Computed values

compound; space group; case; theory; remark; result
Sm(SeO₃)Cl; Pnma; substitutional Mg on the Sm site, μi fixed by the host's decomposition phases; r2SCAN with HSE06 band edges; further charges may be stable; "E_form at the VBM (q = 0) 2.25 eV; E_form at the VBM (q = -1) 3.73 eV"
CuCo3(PO4)4; Pm; -; r2SCAN+U; -; calculated band gap 0.49 eV